{"formula": "monoclinic IrSb2", "sg": "P2_1/c", "xc": "G0W0 from r²SCAN, with spin-orbit coupling where it matters, at 300 K", "m*_DOS (electrons, G0W0) [m_0]": 2.42}